First-principles data

Crystal  Symmetry  System  Method  Remark  Result  experiment
tetragonal LaRh2AsP  P4/nmm, No. 129  -  DFT-r2SCAN  -  μ_0M_s 0.052 T; spin polarization P at the Fermi energy 16 %  -
rhombohedral KLaSe2  R-3m, No. 166  using the KSmSe2 cell parameters  DFT-HSE06  -  theoretical Eg^dir 3.258 eV  -
BaHfWO6  P-1  -  DFT-r2SCAN  -  ΔHf -3.1 eV/atom  -
cubic calcium phosphide  Ia-3, No. 206  -  r2SCAN+rVV10  -  ΔHf -1.3 eV/atom  Ca3P2 (phase not stated): formation enthalpy -506.3 kJ/mol (298 K)
Zr2NiOsSb2  P-4m2  (101) surface, no spin  DFT-r2SCAN  may be polar  surface energy γ 1.7 J/m^2  -
Zn2SnO4  Cmmm  (110) surface, 14.4 Å film  rigid-ion Morse (force field)  -  surface energy γ 0.8 J/m^2  -
tetragonal Ba3VO5  I4/mcm, No. 140  -  r2SCAN+U  the magnetic order is undecided  magnetic moment per atom 0.0 μB per atom  -
CsBePO4  Pnma  -  DFT-r2SCAN  has imaginary modes  high-frequency dielectric constant 2.60; index of refraction 1.61; birefringence 0.004; normal-incidence reflectivity from ε∞ 0.055; electronic polarisability 8.26 Å³ per formula unit; highest infrared-active longitudinal optical mode frequency 1241 1/cm  -
Ag6Pb3ZnFe2S12  I-4  -  Boltzmann equation in r2SCAN  -  average frequency-normalised phonon linewidth at 300 K (Boltzmann transport, r2SCAN) 4.92 %  -
tetragonal Rb3Ca2Cl7  I4/mmm, No. 139  -  diffusion Monte Carlo on cohesion (with LDA's fixed nodes)  -  diffusion Monte Carlo cohesive energy 3.84 eV/atom  -
monoclinic K2Co(HPO3)2·2H2O  C2/m, No. 12  -  r2SCAN+U  -  convex hull distance ΔE_hull 45 meV/atom; ρ 2.51 g cm⁻³  -
PuMg2H7  P41212  -  DFT-r2SCAN  -  convex hull distance ΔE_hull 13 meV/atom; cohesive energy 2.68 eV/atom; ρ 5.67 g cm⁻³; formation enthalpy with spin-orbit coupling -0.369 eV/atom  -
tetragonal MgTiCuIn  P4mm, No. 99  -  DFT-PBEsol  -  ΔHf -0.1 eV/atom  -
tetragonal HoPt2Si2  P4/nmm, No. 129  -  DFT-r2SCAN  -  reflectance at 450 nm 35 %; reflectance at 550 nm 41 %; reflectance at 633 nm 47 %; reflectance at 650 nm 49 %  -
monoclinic BiIBr4  C2/c, No. 15  -  r2SCAN+rVV10 shifted to the HSE06 gap  -  refractive index n along [010] at λ = 589 nm 2.17; principal index of refraction at λ = 589 nm with vibration direction 40° from c 2.17; refractive index at 589 nm in a direction 43° from the a axis 2.81  -
tetragonal Li2CoO2  I41/acd, No. 142  -  r2SCAN+U  -  largest site-resolved magnetic moment 2.41 Bohr magnetons; μ_0M_s 0.00 T; energy of the lowest non-ferromagnetic order relative to the ferromagnetic state -69 meV per magnetic atom  -